{"formula": "Cs₄KLiGa₂F₁₂", "sg": "R3̄m, No. 166", "xc": "DFT (r2SCAN)", "elastic shear modulus [GPa]": 16.5, "Young's modulus of elasticity [GPa]": 42.9, "transverse contraction ratio": 0.30, "calculated density [g cm⁻³]": 4.47, "bulk modulus of elasticity [GPa]": 35.9, "universal elastic anisotropy (A_U)": 0.08}